DFT results

Compound	Space group	Theory	Remark	Magnetic moment per formula unit [μB]
Mo₃Al₂O₈	#186	r2SCAN	-	0.00
Y3CoZn2	P4/mmm	PBEsol+SOC	-	0.44
FeCoCs₂S₄	#70	r2SCAN+rVV10	-	1.00
BaZnGe	P63/mmc	r2SCAN	-	0.00
ZnBe2N2	R-3m	r2SCAN	-	0.00
ZnCdCuO₃	#44	PBE	another spin order may be lower	1.01
monoclinic NbCeO₄	-	r2SCAN	the magnetic order is undecided	1.00
Zn₂PbO₄	#65	r2SCAN+U	-	0.00
V₄LiNaO₈	#216	AM05	another spin order may be lower	5.67
W2N3	P63/mmc	r2SCAN	-	0.00
TaSi₄N₇	#216	HSE06	-	0.00
Cr₂Pb₂K₂O₇	#147	PBE+U	-	0.00
ScCu₂CrN	#123	r2SCAN+SOC	doubtful: a reported test of magnetic order or of stability may not show what is said of it; another spin order may be lower	2.60
WK₂O₄	#12	r2SCAN	-	0.00
BiNdNaI	#123	r2SCAN+rVV10	another spin order may be lower	3.28
Ta₃NbO₂₀As₄	#4	r2SCAN	-	0.00